PBEsol+DMFT predicts that Co2IrNi3Ga2 (P-4m2) (under biaxial strain of +1.5% in the (001) plane, other dimensions fixed) has a γel of 110.08 mJ/(mol K²).

DFT-r2SCAN gives Ni2Rh4Cu3 (C2/m) an E_above_hull of 66 meV per atom, a cohesive energy Ec of 4.68 eV/atom, a density of states at the Fermi energy of 0.88 per eV per atom, a band-structure Sommerfeld coefficient γ_band of 18.72 mJ/(mol K²) and a density of 10.6 g/cm³.

PBEsol+DMFT predicts that Sr2NbO4 (I4/mmm) has a γel of 13.160 mJ/(mol K²).

PBEsol+DMFT gives Ir3RhAl4 (P2/m) a γel of 9.384 mJ/(mol K²).

DFT-r2SCAN predicts that Rb2MnH5 (P4/mmm) has a phonon entropy at 50 K of 31.2 J/(mol K), a phonon entropy at 100 K of 70.4 J/(mol K), a phonon entropy at 200 K of 124.0 J/(mol K), a phonon entropy at 298 K of 165.6 J/(mol K), a phonon entropy at 600 K of 264.0 J/(mol K) and a phonon entropy at 1000 K of 352.8 J/(mol K).

r2SCAN+rVV10 gives Sn3SeS3 (Cmcm) an E_above_hull of 127 meV per atom, a cohesive energy Ec of 3.57 eV/atom, a density of states at the Fermi energy of 0.38 per eV per atom, a band-structure Sommerfeld coefficient γ_band of 6.37 mJ/(mol K²), a density of 5.08 g/cm³ and a formation energy E_f calculated with spin–orbit coupling (SOC) of -0.375 eV/atom.

DFT-r2SCAN predicts that tristrontium tungstate (Sr3WO6) (R-3) has a phonon entropy at 50 K of 18 J/(mol K), a phonon entropy at 100 K of 63 J/(mol K), a phonon entropy at 200 K of 155 J/(mol K), a phonon entropy at 298 K of 229 J/(mol K), a phonon entropy at 600 K of 383 J/(mol K) and a phonon entropy at 1000 K of 506 J/(mol K).

DFT-r2SCAN gives Ca5P8 (C2/m) a heat capacity at 50 K and constant volume of 52 J/(mol K), a heat capacity at 100 K and constant volume of 153 J/(mol K), a heat capacity at 200 K and constant volume of 252 J/(mol K), a heat capacity at 298 K and constant volume of 287 J/(mol K), a heat capacity at 600 K and constant volume of 315 J/(mol K) and a heat capacity at 1000 K and constant volume of 321 J/(mol K).

PBEsol+DMFT gives Y4FeRuCo2 (Pm) (under biaxial strain of +1.5% in the (010) plane, other dimensions fixed) a γel of 53.536 mJ/(mol K²).

DFT-r2SCAN gives Ag3Sn with 5/18 of the Ag sublattice occupied by Pd and 2/6 of the Sn sublattice by Al (remark: it fails the test of stability) a relative formation volume of -5.63 %, a ΔfH of -0.2066 eV/atom and a ΔE vs. competing phases of 0.0972 eV/atom.

PBEsol+DMFT predicts that Mg2Co2Ga3 (C2/m) has a γel of 13.118 mJ/(mol K²).

DFT-r2SCAN gives SrAg2SnF8 (P2/m) a phonon entropy at 50 K of 53 J/(mol K), a phonon entropy at 100 K of 136 J/(mol K), a phonon entropy at 200 K of 272 J/(mol K), a phonon entropy at 298 K of 372 J/(mol K), a phonon entropy at 600 K of 568 J/(mol K) and a phonon entropy at 1000 K of 718 J/(mol K).

DFT-r2SCAN gives Ba4Zn (Pm-3m) an E_above_hull of 72 meV per atom, a cohesive energy Ec of 1.94 eV/atom, a density of states at the Fermi energy of 1.10 per eV per atom, a band-structure Sommerfeld coefficient γ_band of 13.00 mJ/(mol K²) and a density of 3.43 g/cm³.

DFT-r2SCAN predicts that Zr9W4Ni (P63/mmc) has an E_above_hull of 23 meV per atom, a cohesive energy Ec of 6.37 eV/atom, a density of states at the Fermi energy of 0.86 per eV per atom, a band-structure Sommerfeld coefficient γ_band of 28.4 mJ/(mol K²), a density of 9.43 g/cm³ and a formation energy E_f calculated with spin–orbit coupling (SOC) of -0.094 eV/atom.

DFT-r2SCAN predicts that ScAl3Ge3 (R-3) has an E_above_hull of 0.0 meV per atom, a cohesive energy Ec of 4.06 eV/atom, a density of states at the Fermi energy of 0.16 per eV per atom, a band-structure Sommerfeld coefficient γ_band of 2.59 mJ/(mol K²) and a density of 3.99 g/cm³.

DFT-r2SCAN gives HfZrPd2Cu2In2 (P-4m2) an E_above_hull of 3 meV per atom, a cohesive energy Ec of 4.61 eV/atom, a density of states at the Fermi energy of 0.36 per eV per atom, a band-structure Sommerfeld coefficient γ_band of 6.80 mJ/(mol K²), a density of 10.27 g/cm³ and a formation energy E_f calculated with spin–orbit coupling (SOC) of -0.508 eV/atom.

DFT-r2SCAN predicts that Ni3PtO (Pm-3m) has an E_above_hull of 264 meV per atom, a cohesive energy Ec of 4.76 eV/atom, a density of states at the Fermi energy of 0.61 per eV per atom, a band-structure Sommerfeld coefficient γ_band of 7.15 mJ/(mol K²), a density of 11.41 g/cm³ and a formation energy E_f calculated with spin–orbit coupling (SOC) of -0.253 eV/atom.

DFT-r2SCAN predicts that La8NiCu2 (C2/m) has an E_above_hull of 34 meV per atom, a cohesive energy Ec of 4.08 eV/atom, a density of states at the Fermi energy of 0.87 per eV per atom, a band-structure Sommerfeld coefficient γ_band of 22.4 mJ/(mol K²) and a density of 6.71 g/cm³.

DFT-r2SCAN gives AgScP2O7 (C2) a heat capacity at 50 K and constant volume of 35 J/(mol K), a heat capacity at 100 K and constant volume of 80 J/(mol K), a heat capacity at 200 K and constant volume of 144 J/(mol K), a heat capacity at 298 K and constant volume of 183 J/(mol K), a heat capacity at 600 K and constant volume of 238 J/(mol K) and a heat capacity at 1000 K and constant volume of 260 J/(mol K).

r2SCAN+rVV10 gives zinc hydrazinecarboxylate (ZnC2O4N4H6) (Pc) a phonon entropy at 50 K of 19 J/(mol K), a phonon entropy at 100 K of 60 J/(mol K), a phonon entropy at 200 K of 136 J/(mol K), a phonon entropy at 298 K of 201 J/(mol K), a phonon entropy at 600 K of 362 J/(mol K) and a phonon entropy at 1000 K of 522 J/(mol K).

PBEsol+DMFT predicts that FeRh2S4 (P-1) (uniaxial strain ∥ [001]: -1%) has a γel of 20.419 mJ/(mol K²).

PBEsol+DMFT gives Co4Ni (Immm) (biaxial ε∥ = -1.2%, (100) plane) a γel of 73.05 mJ/(mol K²).

DFT-r2SCAN gives Sr2MnZrS5 (Cmc21) a heat capacity at 50 K and constant volume of 61.2 J/(mol K), a heat capacity at 100 K and constant volume of 131.4 J/(mol K), a heat capacity at 200 K and constant volume of 189.9 J/(mol K), a heat capacity at 298 K and constant volume of 207.9 J/(mol K), a heat capacity at 600 K and constant volume of 220.5 J/(mol K) and a heat capacity at 1000 K and constant volume of 223.2 J/(mol K).

PET-OMAD-S (machine-learned potential) predicts that CaCu2Ga3 (P6/mmm) has a S(298.15 K) of 228.90 J/(mol K).

DFT-r2SCAN gives NaCu(SO4)F (C2/c) a phonon entropy at 50 K of 18.4 J/(mol K), a phonon entropy at 100 K of 53.6 J/(mol K), a phonon entropy at 200 K of 118.4 J/(mol K), a phonon entropy at 298 K of 170.4 J/(mol K), a phonon entropy at 600 K of 282.4 J/(mol K) and a phonon entropy at 1000 K of 376.8 J/(mol K).

DFT-r2SCAN gives HfCoIn (P-62m) an E_above_hull of 81 meV per atom, a cohesive energy Ec of 4.75 eV/atom, a density of states at the Fermi energy of 0.69 per eV per atom, a band-structure Sommerfeld coefficient γ_band of 4.92 mJ/(mol K²), a density of 11.28 g/cm³ and a formation energy E_f calculated with spin–orbit coupling (SOC) of -0.257 eV/atom.

DFT-r2SCAN predicts that ZrAl3-type Pd3In (I4/mmm) has a phonon entropy at 50 K of 18.0 J/(mol K), a phonon entropy at 100 K of 57.6 J/(mol K), a phonon entropy at 200 K of 116.8 J/(mol K), a phonon entropy at 298 K of 154.4 J/(mol K), a phonon entropy at 600 K of 222.8 J/(mol K) and a phonon entropy at 1000 K of 273.6 J/(mol K).

DFT-r2SCAN gives CaPdZn (Pnma) an E_above_hull of 0.0 meV per atom, a cohesive energy Ec of 3.20 eV/atom, a density of states at the Fermi energy of 0.35 per eV per atom, a band-structure Sommerfeld coefficient γ_band of 2.46 mJ/(mol K²) and a density of 5.88 g/cm³.

DFT-r2SCAN gives MgIn3Ga (P-1) a cohesive energy Ec of 2.38 eV/atom, a density of states at the Fermi energy of 0.36 per eV per atom, a band-structure Sommerfeld coefficient γ_band of 4.25 mJ/(mol K²) and a density of 6.23 g/cm³.

DFT-r2SCAN predicts that TiNi4Ir (C2/m) has an E_above_hull of 83 meV per atom, a cohesive energy Ec of 5.38 eV/atom, a density of states at the Fermi energy of 0.82 per eV per atom, a band-structure Sommerfeld coefficient γ_band of 11.58 mJ/(mol K²), a density of 11.15 g/cm³ and a formation energy E_f calculated with spin–orbit coupling (SOC) of -0.313 eV/atom.

DFT-r2SCAN predicts that Zr3Cu4Ge2 (P-62m) has an E_above_hull of 0.0 meV per atom, a cohesive energy Ec of 5.02 eV/atom, a density of states at the Fermi energy of 0.36 per eV per atom, a band-structure Sommerfeld coefficient γ_band of 7.65 mJ/(mol K²) and a density of 7.85 g/cm³.

DFT-r2SCAN gives V5GaC2 (Immm) an E_above_hull of 48 meV per atom, a cohesive energy Ec of 5.66 eV/atom, a density of states at the Fermi energy of 0.39 per eV per atom, a band-structure Sommerfeld coefficient γ_band of 7.28 mJ/(mol K²) and a density of 6.39 g/cm³.